formula, space group, system, method, remark, result, expt.
BaCa2Te3, P-3m1, electrons, HSE06 + SOC, -, Seebeck coefficient S at T = 600 K and doping concentration 1e+18 cm⁻³ -572 μV/K; Seebeck coefficient S at T = 600 K and doping concentration 1e+19 cm⁻³ -375 μV/K; Seebeck coefficient S at T = 600 K and doping concentration 1e+20 cm⁻³ -188 μV/K; Seebeck coefficient S at T = 600 K and doping concentration 1e+21 cm⁻³ -53 μV/K, -
IrMg₃Y₃Zn₂, P6̄2m, -, r2SCAN, -, V/N 22 A^3/atom, -
In3TlAl2Sb6, Pmm2, -, BLYP, -, computed electronic band gap 0.0 eV, -
a-Nb₀.₈Y₀.₂O₂.₃/4H-SiC gate stack, -, -, r²SCAN with hybrid band edges, a learned potential made the glass, band offset VBM(semiconductor) − VBM(insulator) 2.406 eV, -
O₃PbTi, C2/m, -, r²SCAN+rVV10, -, shear modulus μ 38.1 GPa; Young's modulus of elasticity 99.9 GPa; Poisson's ratio 0.31; theoretical density 7.37 g/cm³; incompressibility K 76.8 GPa; elastic anisotropy index Aᵁ 2.9, "O3PbTi (P4mm): Young's modulus = 81 GPa (298 K); O3PbTi (macedonite, tetragonal, P4mm): density = 7.82 g/cm³ (natural mineral); O3PbTi (perovskite, P4mm): Poisson's ratio = 0.2 (ceramic, approximate); O3PbTi (tetragonal perovskite, P4mm): bulk modulus = 85.7 GPa (X-ray diffraction)"
AuFeZr₂, P4/mmm, -, r2SCAN, -, "plasma energy ħω_p 4.26 eV; vF,rms 4.16 ×10⁵ m/s; electrical resistivity times electron MFP 12.1 ×10⁻¹⁶ Ω m²; minimum plasma energy ħω_p 2.89 eV; maximum plasma frequency 4.81 eV; resistivity × MFP along the best axis 9.79 ×10⁻¹⁶ Ω m²", -
Hf4GaSiC2, P-6m2, -, r2SCAN, -, ε2 at 0.5 eV excluding the intraband (Drude) term 36; ε2 at 0.75 eV excluding the intraband (Drude) term 29; ε2 at 1 eV excluding the intraband (Drude) term 26; ε2 at 1.25 eV excluding the intraband (Drude) term 29; ε2 at 1.5 eV excluding the intraband (Drude) term 30; ε2 at 2 eV excluding the intraband (Drude) term 17, -
CCuO₅Sr₂, I4̄2m, -, r²SCAN+U, -, computed Eg^dir 1.90 eV, -
perovskite F₃KNi, Pm3̄m, -, AM05, -, shear modulus (isotropic average) 41.1 GPa; polycrystalline elastic modulus E 105 GPa; ν (polycrystalline) 0.281; C11 151 GPa; C12 45.0 GPa; C13 45.0 GPa, "shear modulus = 45.6 GPa (cubic perovskite, 298 K, Hill average of measured single-crystal elastic constants, ultrasonic pulse), Poisson's ratio = 0.273 (cubic perovskite, 298 K, Hill average of measured single-crystal elastic constants, ultrasonic pulse)"
Cd₂Mg₂SSe₃, P1, -, PET-MAD-S 1.6 (machine-learned potential), -, formation energy from the elements -1.1 eV atom⁻¹, -
Sc6Ir5Sn, Immm, -, r2SCAN, -, volume-normalized absorption cross section of a small nanosphere in water (400–700 nm) 21 μm²/μm³; volume-normalized absorption cross section of a small nanosphere in water (700–1350 nm) 4.7 μm²/μm³, -
GaMgO₄Sc, Imma, vacancy on the Ga sublattice, HSE06, -, (3-/2-) triple acceptor level above the valence band 2.18 eV; (3-/2-) triple acceptor level below the conduction band 2.60 eV, -
Co₆GeLa₁₂, Im3̄, -, r2SCAN, -, nearest-neighbour spacing d(Co–Co) 2.27 Å; minimum lanthanum–cobalt bond distance d_min 2.79 Å; minimum lanthanum–germanium bond distance d_min 3.66 Å, -
Co₄InPt₅, P4/mmm, -, HSE06, doubtful: it includes the strain energy of another functional's geometry, formation energy from the elements -0.4 eV atom⁻¹, -
Sc8GaSn2, C2/m, -, r2SCAN, -, Sc 3d partial density of states at the Fermi level per eV per Sc atom 1.02; Ga 4s partial density of states at the Fermi level per eV per Ga atom 0.010; Ga 4p partial density of states at the Fermi level per eV per Ga atom 0.22; Sn 5s partial density of states at the Fermi level per eV per Sn atom 0.011; Sn 5p partial density of states at the Fermi level per eV per Sn atom 0.11, -
RhYZn₁₁, C2/m, -, r2SCAN, -, ε2 at 3 eV excluding the intraband (Drude) term 17; ε2 at 5 eV excluding the intraband (Drude) term 6.4, -